First-principles data

crystal & space group & case & method & result \\
\hline
W$_2$NiRh & Pmm2 & - & r²SCAN & C44 143 GPa; C55 66.7 GPa; C66 113 GPa \\
YPd$_4$Ga$_2$ & P4$_2$/mnm & - & r²SCAN & V$_{zz}$(Ga) 4.69 ×10²¹ V/m²; asymmetry parameter η of the Ga EFG tensor 0.37; magnitude of the Ga quadrupole coupling constant 19.4 MHz; highest zero-field quadrupole resonance frequency of the Ga nuclei 9.91 MHz \\
AgCu$_2$SiS$_4$ & I$\bar{4}$2m & - & r²SCAN & silver 4d density of states at the Fermi energy per eV per silver atom 0.43; copper 3d density of states at the Fermi energy per eV per copper atom 1.04; silicon 3p density of states at the Fermi energy per eV per silicon atom 0.049; sulfur 3p density of states at the Fermi energy per eV per sulfur atom 0.79 \\
ordered Mg$_{0.25}$Zn$_{0.75}$Se & I$\bar{4}$2m & electrons in the conduction band & HSE06 + spin-orbit coupling & (S²σ/τ)_max at T = 300 K 1.6 ×10¹⁰ W/(m K² s); (S²σ/τ)_max at T = 600 K 4.4 ×10¹⁰ W/(m K² s); (S²σ/τ)_max at T = 900 K 7.8 ×10¹⁰ W/(m K² s) \\
Ca$_2$NH (calcium nitride hydride) & Fd$\bar{3}$m & at 600 K & r²SCAN & median phonon MFP for thermal transport 26 nm; median group velocity of heat-carrying phonons 3.8 km/s; median phonon lifetime (heat-carrying modes) 5.3 ps \\
TaW$_3$ & Cmcm & - & r²SCAN & bulk modulus B 292 GPa \\
LiInP$_2$O$_7$ (lithium indium diphosphate) & P2$_1$ & - & r2SCAN shifted to the HSE06 gap & refractive index at 589 nm at 40° to the c axis 1.60; refractive index at 589 nm in a direction 20° from the a axis 1.61; refractive index for 589 nm light polarised parallel to the b-axis 1.62 \\
CsRb3Ag2As2 & Pm & - & r2SCAN+rVV10 shifted to the HSE06 gap & calculated offset of the absorption onset above the band gap 0.39 eV; energy at which direct absorption first reaches 10 per micrometre 2.40 eV; direct-transition absorption coefficient α(589 nm) 2.4 per μm; limiting efficiency of a 0.5-micrometre-thick solar cell based on the direct absorption spectrum 19.6 % \\
Rb2CaCeO4 & P2/m & - & r²SCAN & electron effective mass m* 29.00 m0 \\
double perovskite Ba$_2$YSbO$_6$ & - & - & r2SCAN, without spin-orbit coupling, over all directions & electron effective mass m* 0.44 m0 \\
Na2GeP2 & Ibam & - & r²SCAN & energy above the convex hull 33 meV/atom; cohesion energy 2.95 eV/atom; mass per unit volume 2.60 g/cc \\
Na$_5$Cm$_4$Si$_4$O$_{17}$ & I$\bar{4}$ & - & r²SCAN & calculated band gap including spin-orbit coupling 0.23 eV \\
SrNi$_2$Si & Pmmn & - & r²SCAN & ⟨V$_{Bader}$⟩(Sr) 20.2 Å³; ⟨V$_{Bader}$⟩(Ni) 17.1 Å³; ⟨V$_{Bader}$⟩(Si) 19.0 Å³ \\
ZrP2 & Pnma & electrons & HSE06 + spin-orbit coupling & Seebeck coefficient at 300 K and a carrier concentration of 1e+20 cm⁻³ -1 μV K⁻¹; Seebeck coefficient at 300 K and a carrier concentration of 1e+21 cm⁻³ 0 μV K⁻¹ \\
Sc$_3$Se$_3$S & I4$_1$32 & - & r²SCAN & Drude plasma frequency 2.68 eV; root-mean-square Fermi velocity 3.79 ×10⁵ m/s; bulk resistivity × electron mean free path 27.0 ×10⁻¹⁶ Ω m² \\
Ba$_2$Au$_7$Al & P$\bar{4}$m2 & - & r²SCAN & shortest Au–Al bond length 2.69 Å; first-neighbor distance r(Au–Au) 2.69 Å; shortest Ba–Au bond length 3.44 Å \\
Co$_2$ZnC & R$\bar{3}$m & - & r²SCAN & unscreened Drude ħω_p 2.82 eV; lowest unscreened intraband plasma energy over electric-field directions 2.11 eV; lowest-energy plasmon 12.28 eV; absorptance averaged over the solar spectrum in the opaque limit 49 %; daylight transmittance of a 10 nm film 26 %; width of the hyperbolic region 0.00 eV \\
Pd$_2$PtAu$_8$ & C2/m & - & r²SCAN & DOS at the Fermi level (SOC included) 0.31 per eV per atom \\
HoB$_{12}$ (holmium dodecaboride) & Fm$\bar{3}$m & (110)-oriented surface, outermost layer half a plane of HoB$_2$, subsurface 5 B & r²SCAN & surface energy per unit area 2.68 J/m² \\
Ni2AlGa & P4/mmm & on the lattice of Pd2AlGa & GGA-PBEsol & lowest zone-centre optic mode frequency (negative when imaginary) 67.55 1/cm \\
Ba$_{12}$RhPd$_6$ & R$\bar{3}$ & - & r²SCAN & average Ba Bader charge 1.01 e; average Rh Bader charge -1.84 e; average Pd Bader charge -1.71 e \\
PbTiWO6 & P-31c & - & r²SCAN & ⟨V$_{Bader}$⟩(Pb) 21.6 Å³; ⟨V$_{Bader}$⟩(Ti) 6.8 Å³; ⟨V$_{Bader}$⟩(W) 8.7 Å³; ⟨V$_{Bader}$⟩(O) 14.5 Å³ \\
SrPtZn$_2$ & R$\bar{3}$m & - & r²SCAN & volume-normalized absorption cross section of a small nanosphere in water (400–700 nm) 29 μm²/μm³; volume-normalized absorption cross section of a small nanosphere in water (700–1350 nm) 4.5 μm²/μm³ \\
C$_{28}$H$_{26}$N$_2$Te$_2$ & P$\bar{1}$ & - & r2SCAN+rVV10 & shortest C–H bond length 1.08 Å; first-neighbor distance r(N–N) 1.27 Å; first-neighbor distance r(C–C) 1.38 Å; shortest C–N bond length 1.39 Å; shortest C–Te bond length 2.10 Å \\
Ba$_3$Cu$_4$P$_4$ & P$\bar{3}$m1 & - & r²SCAN & mean imaginary part of the interband dielectric function from 800 to 2500 nm 11 \\
Ir$_4$Ga$_3$Ge & P4/mmm & - & GGA-PBEsol & mass per unit volume 15.65 g/cc; mean NN distance 2.619 Å; a-axis lattice constant 3.066 Å; lattice parameter c 11.86 Å; d$_{avg}$ (Ir site to first-shell neighbours) 2.736 Å \\
LaFe$_2$Al$_8$ & Pbam & (010)-oriented surface, outermost layer Al, subsurface LaAl, Al, Al, Al, Fe, Fe, Al and 3 Al & r²SCAN & outward shift δz of outer Al atoms with respect to mid-slab -0.05 Å \\
Zr$_5$Mn$_4$Ir & P4/mmm & - & r²SCAN & color coordinate L* 82; CIELAB red-green coordinate a* -1; colour coordinate b* 8; CIELAB chroma C* 8 \\
RbCr3Te5 & C2/m & - & r2SCAN+rVV10 & volume 28.1 Å3/atom \\
Ti$_3$Nb$_2$Mn$_5$ & R3m & - & r²SCAN & volume 15.2 Å3/atom \\
FeAsTe & P2$_1$/c & - & GW (G0W0 from r2SCAN) & calculated smallest direct gap 1.04 eV; quasi-particle pole strength at the valence band top 0.67; quasiparticle renormalization factor Z at the CBM 0.69; calculated band gap including spin-orbit coupling 0.97 eV; calculated min. direct gap (incl. SOC) 1.03 eV \\
C9H8Cl3NO2 & P-1 & - & r2SCAN+rVV10 & bulk modulus B 13 GPa \\